Calculated properties

a (100)-oriented pyrochlore calcium pyroniobate surface was studied in r²SCAN, where its surface energy equals 1.40 J/m².